Simulation summary

| formula | symmetry | method | result |
|---|---|---|---|
| In2Sc3P5 | C2/m | PET-OMAD-S (machine-learned potential) | unit cell volume (20 atoms) 385.5 Å³; volume per atom 19.28 Å³ |
| Cd4ZnSe2Te3 | Imm2, #44 | AM05 | unit cell volume (20 atoms) 629.1 Å³; volume per atom 31.46 Å³ |
| W8SiGe3 | P422, #89 | r2SCAN | unit cell volume (12 atoms) 180.5 Å³ |
| Ni2Al | Cmc21, #36 | r²SCAN-L | volume of the unit cell 141.5 Å³; number of atoms in the cell 12 |
| Ba2AsNbO6 | P4/mmm, #123 | MACE-MPA-0 (machine-learned potential) | volume of the unit cell (10 atoms) 146.9 Å³ |
| MgCu2 Laves phase | - | r2SCAN | volume of the unit cell 336.7 Å³; number of atoms in the cell 24 |
| Ru3PtGa4 | R-3m, #166 | r2SCAN | volume of the conventional unit cell (hexagonal axes, Z = 3) 329.1 Å³ |
| Zr3TaAl2C2 | P-3m1, #164 | SevenNet-l3i5 (machine-learned potential) | volume of the conventional unit cell 269.8 Å³; number of atoms in the cell 16 |